fcc copper / MEAM (force field) / isotropic shear modulus μ (Hill approximation): 51.51 GPa / aggregate Young's modulus Y (VRH): 137.9 GPa / elastic tensor component C11: 176.4 GPa / elastic tensor component C12: 125.2 GPa / elastic tensor component C44: 82.07 GPa / Poisson's ratio (Hill): 0.339; vs experimental value: shear modulus 48.3 GPa (fcc), Young's modulus 130 GPa (soft), C11 168.4 GPa (fcc), C12 121 GPa (fcc, single crystal, 298 K), C44 75.5 GPa (fcc, single crystal, 298 K, adiabatic), Poisson's ratio 0.33 (fcc, approximate)
HgCoZr [P-62m, No. 189] / MACE-MPA-0 (machine-learned potential) / isotropic shear modulus μ (Hill approximation): 31.64 GPa / aggregate Young's modulus Y (VRH): 87.99 GPa / elastic tensor component C11: 154.3 GPa / elastic tensor component C12: 121.7 GPa / elastic tensor component C13: 120.5 GPa / elastic tensor component C33: 174.0 GPa
Fe₃ScCa₂O₈ [Cm, No. 8] / MACE-MPA-0 (machine-learned potential) / isotropic shear modulus μ (Hill approximation): 73.17 GPa / aggregate Young's modulus Y (VRH): 188.4 GPa / Poisson's ratio (Hill): 0.288 / longitudinal sound velocity vl (polycrystalline): 7.505 km s⁻¹ / transverse wave speed cT in a polycrystalline solid: 4.097 km s⁻¹ / Debye temperature from elastic wave velocities: 603.6 K
Al₄SbBi₃ [P-43m, No. 215] / AM05 / isotropic shear modulus μ (Hill approximation): 24.98 GPa / aggregate Young's modulus Y (VRH): 63.05 GPa / elastic tensor component C11: 67.40 GPa / elastic tensor component C12: 32.52 GPa / elastic tensor component C44: 31.79 GPa / Poisson's ratio (Hill): 0.262
Pt₅Co [Amm2, No. 38] / EAM (force field) / isotropic shear modulus μ (Hill approximation): 63.42 GPa / aggregate Young's modulus Y (VRH): 175.7 GPa / Poisson's ratio (Hill): 0.386 / longitudinal sound velocity vl (polycrystalline): 4.146 km s⁻¹ / transverse wave speed cT in a polycrystalline solid: 1.790 km s⁻¹ / Debye temperature from elastic wave velocities: 247.1 K
PAt3 [R-3], on the lattice of AsAt3 / PET-MAD-S 1.6+D3(BJ) (machine-learned potential) / isotropic shear modulus μ (Hill approximation): 5.97 GPa / aggregate Young's modulus Y (VRH): 14.40 GPa / elastic tensor component C11: 16.60 GPa / elastic tensor component C12: 3.37 GPa / elastic tensor component C13: 4.09 GPa / elastic tensor component C33: 16.97 GPa
Cu₂Nb₃ [I4/mmm, No. 139] / SevenNet-0 (machine-learned potential) (remark: doubtful: it relaxed to a cell whose proportions differ from the given one's by over 8%) / isotropic shear modulus μ (Hill approximation): 12.78 GPa / aggregate Young's modulus Y (VRH): 37.52 GPa / elastic tensor component C11: 209.3 GPa / elastic tensor component C12: 206.7 GPa / elastic tensor component C13: 189.6 GPa / elastic tensor component C33: 189.6 GPa
carbon diselenide [P4₂/mnm, No. 136] / optPBE-vdW / isotropic shear modulus μ (Hill approximation): 1.50 GPa / aggregate Young's modulus Y (VRH): 4.08 GPa / elastic tensor component C11: 5.27 GPa / elastic tensor component C12: 4.21 GPa / elastic tensor component C13: 4.88 GPa
W2Ru4IrPt [C2], C2 order / PET-MAD-S 1.6 (machine-learned potential) / isotropic shear modulus μ (Hill approximation): 151.7 GPa / aggregate Young's modulus Y (VRH): 383.4 GPa / highest Γ-point phonon frequency of the simulation cell: 250.5 cm^-1 / energy relative to the Amm2 ordering: -1.195 meV/atom / Poisson's ratio (Hill): 0.264 / longitudinal sound velocity vl (polycrystalline): 5.289 km s⁻¹
CrFe2ScN [P4/mmm] / PET-OMat-S (machine-learned potential) / isotropic shear modulus μ (Hill approximation): 72.64 GPa / aggregate Young's modulus Y (VRH): 179.7 GPa / highest Γ-point phonon frequency of the simulation cell: 633.0 cm^-1 / Poisson's ratio (Hill): 0.237 / longitudinal sound velocity vl (polycrystalline): 5.782 km s⁻¹ / transverse wave speed cT in a polycrystalline solid: 3.394 km s⁻¹
IrCoTa₂Zr₂Si₄ [C222, No. 21] / MACE-MPA-0 (machine-learned potential) / isotropic shear modulus μ (Hill approximation): 52.31 GPa / aggregate Young's modulus Y (VRH): 142.7 GPa / highest Γ-point phonon frequency of the simulation cell: 492.0 cm^-1 / Poisson's ratio (Hill): 0.364 / longitudinal sound velocity vl (polycrystalline): 5.138 km s⁻¹ / transverse wave speed cT in a polycrystalline solid: 2.377 km s⁻¹
Fe3Co3PdNi5 [Pmm2] / PET-OMat-S (machine-learned potential) / isotropic shear modulus μ (Hill approximation): 87.26 GPa / aggregate Young's modulus Y (VRH): 221.9 GPa / Poisson's ratio (Hill): 0.272 / longitudinal sound velocity vl (polycrystalline): 5.559 km s⁻¹ / transverse wave speed cT in a polycrystalline solid: 3.113 km s⁻¹ / Debye temperature from elastic wave velocities: 457.9 K
AlGa₂InSb₄ [I-42m, No. 121] / SevenNet-0 (machine-learned potential) / isotropic shear modulus μ (Hill approximation): 14.45 GPa / aggregate Young's modulus Y (VRH): 38.76 GPa / elastic tensor component C11: 56.05 GPa / elastic tensor component C12: 32.40 GPa / elastic tensor component C13: 32.96 GPa / elastic tensor component C33: 57.26 GPa
BaAlSiF [P4/nmm] / PET-MAD-S 1.6 (machine-learned potential) / isotropic shear modulus μ (Hill approximation): 32.19 GPa / aggregate Young's modulus Y (VRH): 80.18 GPa / elastic tensor component C11: 105.5 GPa / elastic tensor component C12: 29.63 GPa / elastic tensor component C13: 35.88 GPa / elastic tensor component C33: 66.94 GPa
CdMgH₄F₈ [F222, No. 22] / SevenNet-0+D3(BJ) (machine-learned potential) / isotropic shear modulus μ (Hill approximation): 26.42 GPa / aggregate Young's modulus Y (VRH): 70.46 GPa / Poisson's ratio (Hill): 0.333 / longitudinal sound velocity vl (polycrystalline): 5.321 km s⁻¹ / transverse wave speed cT in a polycrystalline solid: 2.661 km s⁻¹ / Debye temperature from elastic wave velocities: 422.5 K
Ga₂MgGeN₄ [I-42m, No. 121] / PET-MAD-S 1.6 (machine-learned potential) / isotropic shear modulus μ (Hill approximation): 102.3 GPa / aggregate Young's modulus Y (VRH): 256.8 GPa / elastic tensor component C11: 259.2 GPa / elastic tensor component C12: 127.2 GPa / elastic tensor component C13: 139.5 GPa / elastic tensor component C33: 240.4 GPa